Simulation summary

According to PBEsol, SnSi₃O₈ (space group #71) has an average distance d_avg from Si to the 6 nearest atoms of 1.819 angstrom.